DFT results

* Nb6Mo5Cu in Immm: r²SCAN colour CIELAB (L*) 83, colour CIELAB (a*) 1, colour CIELAB (b*) 5, colour CIELAB (C*) 5
* UOSeBr in R3m, rhombohedral: r²SCAN+rVV10 electron mass (in the ab plane) 2.2 m_e
* CeYAsO₂ in I4mm, tetragonal: HSE calculated band gap 0.58 eV
* Si7C in P-4m2, +1% biaxial strain in the (001) plane, other dimensions held: GFN1-xTB (tight binding) energy relative to the unstrained cell 2.737 meV/atom, mean in-plane stress, positive in tension 2.342 GPa
* Bi2MgSnO6 in P21/c: HSE calculated band gap 4.04 eV
* Ca₆Ag₅Sn in Immm, orthorhombic, Mössbauer hyperfine parameters of 119Sn: r²SCAN isomer shift against CaSnO3 or SnO2 (Sn) 1.99 mm/s, quadrupole splitting (Sn) 0.60 mm/s, field gradient Vzz (Sn) -7.09 ×10²¹ V/m², field gradient's asymmetry (Sn) 0.38
* Hf3CuSi3 in C2/m: r²SCAN (remark: metallic, and in good metals electrons carry most of the heat) bulk over shear modulus 1.60, longitudinal sound speed 5.44 km/s, transverse sound speed 3.18 km/s, mean sound speed 3.53 km/s, Debye temperature 416 K, minimum lattice thermal conductivity 1.0 W/(m K)
* Ti₉Mo₃Al₄ in P4/mmm, tetragonal: r²SCAN density 5.31 g/cm³, energy above competing phases 26 meV/atom, cohesive energy 4.91 eV/atom, states at Fermi level 0.71 per eV per atom